compound; space group; system; method; remark; result
Sr2AuN; Cmcm; holes; r2SCAN with spin–orbit coupling; The undoped crystal's own electrons and holes change the coefficient by 10 μV/K or more up to 10²⁰ per cm³ at 300 K, up to 10²⁰ at 600 K and up to 10²¹ at 900 K, and the second set's often at heavier doping and lower temperature too. Those values, of which some even have their sign reversed, hang on the gap, and on giving electrons and holes the same relaxation time. r2SCAN can close a real gap; "Seebeck coefficient at 600 K (doping 1e+18 per cm³) -44 μV/K; Seebeck coefficient at 600 K (doping 1e+19 per cm³) -39 μV/K; Seebeck coefficient at 600 K (doping 1e+21 per cm³) 54 μV/K"
AgGeNbO5; C2/c; holes; r2SCAN with spin–orbit coupling; The holes are so heavy that they may hop rather than move in bands, which the calculation assumes; "Seebeck coefficient at 600 K (doping 1e+18 per cm³) 805 μV/K; Seebeck coefficient at 600 K (doping 1e+19 per cm³) 606 μV/K; Seebeck coefficient at 600 K (doping 1e+20 per cm³) 408 μV/K; Seebeck coefficient at 600 K (doping 1e+21 per cm³) 208 μV/K"
triclinic RbNbO3; -; holes; r2SCAN with spin–orbit coupling; The holes are so heavy that they may hop rather than move in bands, which the calculation assumes; "Seebeck coefficient at 600 K (doping 1e+18 per cm³) 738 μV/K; Seebeck coefficient at 600 K (doping 1e+19 per cm³) 540 μV/K; Seebeck coefficient at 600 K (doping 1e+20 per cm³) 341 μV/K; Seebeck coefficient at 600 K (doping 1e+21 per cm³) 141 μV/K"
AgSnF5; C2/c; electrons; HSE06 with spin–orbit coupling; -; "Seebeck coefficient at 600 K (doping 1e+18 per cm³) -502 μV/K; Seebeck coefficient at 600 K (doping 1e+19 per cm³) -307 μV/K; Seebeck coefficient at 600 K (doping 1e+20 per cm³) -130 μV/K"
α-GaPO4; P3121; holes; r2SCAN with spin–orbit coupling; The holes are so heavy that they may hop rather than move in bands, which the calculation assumes; "Seebeck coefficient at 600 K (doping 1e+18 per cm³) 868 μV/K; Seebeck coefficient at 600 K (doping 1e+19 per cm³) 670 μV/K; Seebeck coefficient at 600 K (doping 1e+20 per cm³) 471 μV/K; Seebeck coefficient at 600 K (doping 1e+21 per cm³) 271 μV/K"
Mg3V2O8; R-3m; electrons; HSE06 with spin–orbit coupling; The electrons are so heavy that they may hop rather than move in bands, which the calculation assumes; "Seebeck coefficient at 600 K (doping 1e+18 per cm³) -875 μV/K; Seebeck coefficient at 600 K (doping 1e+19 per cm³) -676 μV/K; Seebeck coefficient at 600 K (doping 1e+20 per cm³) -478 μV/K; Seebeck coefficient at 600 K (doping 1e+21 per cm³) -279 μV/K"
Cs2AgNbS4; Fddd; holes; HSE06 with spin–orbit coupling; -; "Seebeck coefficient at 600 K (doping 1e+18 per cm³) 751 μV/K; Seebeck coefficient at 600 K (doping 1e+19 per cm³) 552 μV/K; Seebeck coefficient at 600 K (doping 1e+20 per cm³) 354 μV/K; Seebeck coefficient at 600 K (doping 1e+21 per cm³) 159 μV/K"
cubic spinel ZnIn2O4; -; holes; HSE06 with spin–orbit coupling; -; "Seebeck coefficient at 600 K (doping 1e+18 per cm³) 894 μV/K; Seebeck coefficient at 600 K (doping 1e+19 per cm³) 695 μV/K; Seebeck coefficient at 600 K (doping 1e+20 per cm³) 497 μV/K; Seebeck coefficient at 600 K (doping 1e+21 per cm³) 297 μV/K"
MgCd2Te3; Cc; electrons; r2SCAN with spin–orbit coupling; -; "Seebeck coefficient at 600 K (doping 1e+18 per cm³) -334 μV/K; Seebeck coefficient at 600 K (doping 1e+19 per cm³) -155 μV/K; Seebeck coefficient at 600 K (doping 1e+20 per cm³) -49 μV/K"
PrCuSn; P6_3/mmc; holes; r2SCAN with spin–orbit coupling; The undoped crystal's own electrons and holes change the coefficient by 10 μV/K or more up to 10²¹ per cm³ at 300 K, up to 10²¹ at 600 K and up to 10²¹ at 900 K, and the second set's often at heavier doping and lower temperature too. Those values, of which some even have their sign reversed, hang on the overlap, and on giving electrons and holes the same relaxation time. r2SCAN can close a real gap. In the DFT code and without spin-orbit coupling, HSE06 gives these bands no gap; "Seebeck coefficient at 600 K (doping 1e+18 per cm³) -14 μV/K; Seebeck coefficient at 600 K (doping 1e+19 per cm³) -14 μV/K; Seebeck coefficient at 600 K (doping 1e+20 per cm³) -14 μV/K; Seebeck coefficient at 600 K (doping 1e+21 per cm³) -9 μV/K"
AgAlTe2; I-42d; holes; r2SCAN with spin–orbit coupling; -; "Seebeck coefficient at 600 K (doping 1e+18 per cm³) 561 μV/K; Seebeck coefficient at 600 K (doping 1e+19 per cm³) 367 μV/K; Seebeck coefficient at 600 K (doping 1e+20 per cm³) 199 μV/K; Seebeck coefficient at 600 K (doping 1e+21 per cm³) 80 μV/K"
sylvanite (AgAuTe4); -; holes; r2SCAN with spin–orbit coupling; The undoped crystal's own electrons and holes change the coefficient by 10 μV/K or more up to 10²⁰ per cm³ at 300 K, up to 10²⁰ at 600 K and up to 10²⁰ at 900 K, and the second set's often at heavier doping and lower temperature too. Those values, of which some even have their sign reversed, hang on the overlap, and on giving electrons and holes the same relaxation time. r2SCAN can close a real gap. HSE06 gives these bands a gap of 0.05 eV; "Seebeck coefficient at 600 K (doping 1e+18 per cm³) -5 μV/K; Seebeck coefficient at 600 K (doping 1e+19 per cm³) 4 μV/K; Seebeck coefficient at 600 K (doping 1e+20 per cm³) 77 μV/K; Seebeck coefficient at 600 K (doping 1e+21 per cm³) 75 μV/K"